Simulation summary

1. CeLaO2Cl2 (space group P4mm): r2SCAN+U electron density-of-states effective mass 1.2 m_e, 300 K effective density of conduction-band states N_C 3.2e+19 cm^-3, energy offset of the next same-spin conduction band 0.34 eV, opposite-spin CB edge relative to the overall CB minimum 0.37 eV, effective mass of a hole (m*_h) 30 m_e, m_h* (DOS) 11 m_e
2. intermetallic V3Cr2Au (space group P4/mmm): r²SCAN saturation magnetic polarisation J_s 0.22 T, spin polarization P at the Fermi energy 72 %
3. A15 V3Si (space group Pm-3n): BEEF-vdW V spin moment 0.00 μ_B
4. cesium mercury sulfide (Cs2HgS2) (space group C2/m): r2SCAN+rVV10 energy relative to competing phases 29 meV atom⁻¹